Simulation summary

Q: What does r²SCAN+rVV10 give for Bi2Ge2Te5 [R3m, No. 160]?
A: The mean on site force constant (Bi) is 78 N/m, the mean on site force constant (Ge) is 66 N/m and the mean on site force constant (Te) is 73 N/m.